Simulation summary

Ga2TiZr2 in No. 71 by DFT-r2SCAN → energy above hull 68 meV/atom, cohesive energy 4.90 eV/atom, states at Fermi level 0.62 per eV per atom, unenhanced Sommerfeld coefficient 7.35 mJ/(mol K²), density 6.44 g/cm³
In2Ag4MgLa in No. 166 by DFT-r2SCAN → energy above hull 63 meV/atom, cohesive energy 3.00 eV/atom, states at Fermi level 0.47 per eV per atom, unenhanced Sommerfeld coefficient 8.88 mJ/(mol K²), density 7.89 g/cm³